ZnCN2 [I-42d], Li on Zn's site / r2SCAN with HSE06 band edges (remark: further charges may be stable) / N_unpaired (q = 0) 1 / N_unpaired (q = -1) 0.00